Calculated properties

r2SCAN + spin-orbit coupling predicts that Cd₂Zn₂TeSe₃ in #5 has a S_undoped(600 K) of -720 uV/K and a S_undoped(900 K) of -476 uV/K.

r2SCAN+rVV10 predicts that Pt(100) deposited on Cu₂S(101) has a minimum distance across the interface d_min of 2.28 Å and an interface dipole of 0.89 eV.